Simulation summary

## AlAuSe₂ (P4₂/m)
r²SCAN+rVV10 results
gap slope with pressure: -185 meV/GPa
calculated gap slope with log volume: 3.18 eV
calculated least direct gap slope with log volume: 1.77 eV
hydrostatic bulk modulus: 17.2 GPa

## BaLa2Te4 (Pnma)
r²SCAN+rVV10 results
gap slope with pressure: -82.5 meV/GPa
calculated gap slope with log volume: 3.17 eV
calculated least direct gap slope with log volume: 3.17 eV
hydrostatic bulk modulus: 38.5 GPa